Simulation summary

We ran r²SCAN+rVV10 on the (11-20) facet of In7S10 (#155) (S termination above 2 S, from the bulk band edges) and found that its surface electron affinity is 4.3 eV. When the (100) facet of ThBa2S6 (#137) (t_film = 10.9 Å) is calculated with r²SCAN, the surface electron affinity is 3.1 eV. We ran r²SCAN on the (010) facet of Al2GaP2Sb (#8) (t_film = 10.0 Å) and found that its surface electron affinity is 4.3 eV. When the (10-1) facet of LaSe2 (#14) (La termination above Se, from the bulk band edges) is calculated with r²SCAN+rVV10, the surface electron affinity is 3.9 eV. We ran r²SCAN+rVV10 on the (001) facet of GaLiBr4 (#14) (Br termination above Br and Li, from the bulk band edges) and found that its surface electron affinity is 3.4 eV. When the (11-20) facet of Tb3WO9B (#173) (Tb termination above TbO2, from the bulk band edges) is calculated with r²SCAN (remark: 4f levels left out), the surface electron affinity is 2.0 eV. When the (10-11) facet of PdNiF6 (#148) (a half-occupied layer of Ni termination above F, from the bulk band edges) is calculated with r²SCAN+U, the surface electron affinity is 7.6 eV. We ran HSE06 on the (001) surface of monoclinic NaSbS2 (C2/c) (ending in NaSbS2 over NaSbS2, from the bulk band edges) and found that its surface electron affinity is 3.4 eV. When a sheet of Sn2SeTe is calculated with PBEsol, the electron affinity is 3.6 eV. When the (11-20) facet of BaBAsO5 (#152) (2 O termination above 2 O, Ba2As2, 2 O, B (out of BaBAs), O, 2 O, a half-occupied layer of O and 2 B, from the bulk band edges) is calculated with HSE06, the surface electron affinity is 2.3 eV. We ran r²SCAN on the (100) facet of Sm2SCl4 (#15) (Cl termination above Sm, from the bulk band edges) (remark: 4f levels left out) and found that its surface electron affinity is 3.9 eV. We ran HSE06 on the (170) facet of HfS3 (#63) (S termination above S, Hf, S, S, S, S, Hf, S and Hf, from the bulk band edges) and found that its surface electron affinity is 4.5 eV.